| Formula | Space group | Theory | Formation energy per atom [eV atom⁻¹] | expt. |
|---|---|---|---|---|
| LiVSi2O6 | C2/c | r²SCAN+U+rVV10 | -2.9 | - |
| Be3Al2Si6O18 | P6/mcc | r²SCAN+D3 | -3.1 | formation enthalpy -9007 kJ/mol (beryl, 298 K) |